| Formula | Space group | Functional | Lowest optical phonon frequency at Γ (imaginary shown as negative) [1/cm] |
|---|---|---|---|
| delafossite AgRhO2 | R-3m | PBEsol | 90.27 |
| Ni3Pb2Se2 shandite | - | PBEsol | 61.84 |